| formula | space group | theory | result |
|---|---|---|---|
| CN3Ta4 | P2/m | HSE12 | unit-cell volume 84.43 Å³; number of formula units Z 1; volume per atom 10.55 Å³ |
| Cd2Hg2S2SeTe | Pm | optB88-vdW | unit-cell volume 241.4 Å³; number of formula units Z 1; volume per atom 30.18 Å³ |
| Cd4S3SeTe2Zn2 | C2 | Stillinger-Weber (force field) | unit-cell volume 629.3 Å³; number of atoms in the cell 24; volume per atom 26.22 Å³ |
| Ba2La8Al2O3Te2 | I4/mmm | r²SCAN+rVV10 | unit-cell volume 943.2 Å³; number of atoms in the cell 34; volume per atom 27.74 Å³ |
| CdO2Sn | Imma | rVV10 | unit-cell volume 286.9 Å³; number of atoms in the cell 16 |
| InTe2Y | Cccm | r²SCAN | unit-cell volume 502.2 Å³; number of formula units Z 4; volume per atom 31.39 Å³ |
| Cr5Fe3S12 | P-1 | r²SCAN | unit-cell volume 363.6 Å³; number of atoms in the cell 20 |
| Al2Bi3Ga2Sb | Pm | optB88-vdW | unit-cell volume (Z = 1) 238.3 Å³; volume per atom 29.78 Å³ |
| zinc aluminate spinel | Fd-3m | revPBE | unit-cell volume 556.1 Å³; number of atoms in the cell 56 |
| BiCrS2 | R-3m | PBEsol | unit-cell volume (hexagonal axes) 252.0 Å³; number of atoms in the cell 12 |
| dysprosium orthogallate (DyGaO3) | R3c | PBE | unit-cell volume (hexagonal axes) 353.5 Å³; number of formula units Z 6 |
| GeSnTe | P2_1/m | rVV10 | unit-cell volume (Z = 2) 199.5 Å³ |
| Cl5Na4Tl | Immm | HSE06 | unit-cell volume (20 atoms) 507.1 Å³ |
| MnTi7V4Zr4 | I4mm | PBEsol | unit-cell volume (Z = 2) 530.9 Å³ |
| Co4ScZr | F-43m | PET-OMat-S (machine-learned potential) | unit-cell volume 325.0 Å³; number of formula units Z 4 |
| I3Mg3P | Pm | PBEsol | unit-cell volume (Z = 1) 236.8 Å³; volume per atom 33.83 Å³ |